Calculated properties

a CaLaPTe(11-20) slab (R3m, #160) (19.5 Å thick film) was studied in SevenNet-0 (machine-learned potential), where its surface energy per unit area equals 0.80 J m-2.
The (100) surface of Rb3Bi2I6Br3 (P21/c) was studied in r2SCAN+rVV10, where its surface energy per unit area equals 0.19 J m-2.
Within DFT (r2SCAN), a V2B3(110) slab (Cmcm, #63) (top layer V, then V and B) is found to have a surface energy per unit area of 4.04 J m-2.
Within PET-OMAD-S (machine-learned potential), a Ti6C2N(100) slab (P4_2/mnm, #136) (9.9 Å thick film) is found to have a surface energy per unit area of 2.72 J m-2.